DFT results

According to r²SCAN, Ga4Rh5Y2 (No. 69) has an ε2 at 3 eV excluding the intraband (Drude) term of 8.3 and an ε2 at 5 eV excluding the intraband (Drude) term of 6.5.
At the r2SCAN+rVV10 with HSE06 band edges level, P63/mmc Zn(0001) on Pbcn MgTe2O5(010) (remark: this method failed a lab check: a barrier's change between two metals on one substrate) shows an n-SBH of 0.707 eV and a p-SBH of 2.56 eV.
At the r2SCAN with HSE06 band edges level, a molybdenum substitutional on zirconium (Mo_Zr) in zirconia (No. 137) shows a number of unpaired electrons in the +2 charge state of 0.00, a number of unpaired electrons in the +1 charge state of 1, a number of unpaired electrons in the 0 charge state of 2, a number of unpaired electrons in the -1 charge state of 1 and a number of unpaired electrons in the -2 charge state of 0.00.
According to r²SCAN, Sc2VON2 (P21/m) (no spin) has a density of 4.97 g/cm³, a crystal binding energy relative to isolated atoms of 6.44 eV atom⁻¹ and a Fermi-level density of states of 0.16 per eV per atom.